Ag$_4$PdLa (F$\bar{4}$3m) | r²SCAN | n(La 5d) per atom summed over filled states: 2.4 | E$_F$-referenced center of mass of the occupied La 5d partial DOS: -2.46 eV | n(La 4f) per atom summed over filled states: 0.2 | E$_F$-referenced center of mass of the occupied La 4f partial DOS: -2.57 eV | n(Pd 4d) per atom summed over filled states: 9.5 | E$_F$-referenced center of mass of the occupied Pd 4d partial DOS: -2.09 eV